Ti$_{2}$FeRh in P4/mmm, No. 123 was studied in r2SCAN meta-GGA, where its imaginary part of the dielectric constant due to interband transitions at 3 eV equals 19 and its imaginary part of the dielectric constant due to interband transitions at 5 eV equals 11.

Within r²SCAN+rVV10, NaCdInCl$_{6}$ in P$\bar{3}$1c, No. 163 is found to have a number of 4d electrons per cadmium atom in filled states of 10, an occupied Cd 4d band center relative to the valence band maximum of -6.26 eV, a number of 5s electrons per indium atom in filled states of 0.8, an occupied In 5s band center relative to the valence band maximum of -5.94 eV, a number of 5p electrons per indium atom in filled states of 1.4 and a number of 3p electrons per chlorine atom in filled states of 5.6.

Within r²SCAN+D4, with independent particles, Hf$_{4}$AsN$_{4}$Br$_{2}$ in R$\bar{3}$m, No. 166 (gap: HSE06, wavelength: 248, period: 100, width: 27, height: 150) is found to have a film n at 248 nm of 2.88 and a film k at 248 nm of 1.52.

TaCoIrZn in F$\bar{4}$3m, No. 216 was studied in r2SCAN meta-GGA, where its absorption cross section per unit volume of a small sphere in water from 400 to 700 nm equals 7.6 μm²/μm³ and its absorption cross section per unit volume of a small sphere in water from 700 to 1350 nm equals 4.2 μm²/μm³.